1. FePd4 (I4/m): r²SCAN theoretical band gap 0.00 eV
2. Ag4MgO6 (R-3m): r²SCAN zz component of the Mg electric-field-gradient tensor in its principal axis system -0.80 ×10²¹ V/m², EFG asymmetry parameter η at the Mg site 0.00, magnitude of the Mg quadrupole coupling constant 3.83 MHz, highest NQR transition frequency for Mg 1.15 MHz, zz component of the O electric-field-gradient tensor in its principal axis system -12.1 ×10²¹ V/m², EFG asymmetry parameter η at the O site 0.58
3. La3Pd4Cu2 (C2/m): r²SCAN interband ε_2 at 3 eV 14, interband ε_2 at 5 eV 6.4
4. MnVSe4 (P2/m): PBEsol+DMFT largest long-lived d-shell local moment in the paramagnetic state 3.109 Bohr magnetons, max. d-shell μ_inst 3.352 Bohr magnetons